crystal & symmetry & method & result \\
\hline
LuNi2Si2 & I4/mmm, No. 139 & GGA-PBEsol & volume of the unit cell 141.1 Å³; number of atoms in the cell 10; volume per atom 14.11 Å³ \\
Sc2TiO5 & Pnma, No. 62 & r2SCAN meta-GGA & volume of the unit cell 356.2 Å³; number of formula units Z 4; volume per atom 11.13 Å³ \\
Na4LiRuO4 & C2, No. 5 & HSE06 hybrid DFT & volume of the unit cell (Z = 2) 270.3 Å³ \\
Cs2TiBr6 & Fm-3m, No. 225 & PET-OMat-S+D3(BJ) (machine-learned potential) & volume of the unit cell (Z = 4) 1230 Å³; volume per atom 34.16 Å³ \\